Calculated properties

compound, symmetry, functional, unit cell volume [Å³], number of formula units Z, volume per atom [Å³]
MoWC2, "P-6, hexagonal", MS-PBEl, 133.0, 3, 11.08